Simulation summary

Formula & Space group & System & Functional & First inflection of the P K edge with a whole hole [eV] & First peak of the P K edge with a whole hole [eV] & Cross-section at the first peak of the P K edge with a whole hole [Mb] & Tallest peak of the P K edge with a whole hole [eV] \\
\hline
tetragonal SrLi4P3 & P4/mmm & element: P, hole: whole & r2SCAN, with a whole hole & 2141.4 & 2143.8 & 0.128 & 2148.1 \\